Computed values

ScCoRhIn (F-43m)
functional: DFT (r2SCAN)
T<sub>ord</sub> (mean field): 137 K
Weiss temperature θ<sub>W</sub>: -269 K
bandwidth of the spin-wave dispersion: 141 meV

ordered Hf<sub>0.5</sub>Ti<sub>0.5</sub> (Cmcm)
functional: DFT (r2SCAN)
T<sub>ord</sub> (mean field): 27 K
Weiss temperature θ<sub>W</sub>: 27 K
bandwidth of the spin-wave dispersion: 144 meV